{"formula": "BiMnPt", "sg": "#131", "xc": "rev-vdW-DF2", "remark": "another spin order may be lower", "magnetic moment [μB/formula unit]": 4.38}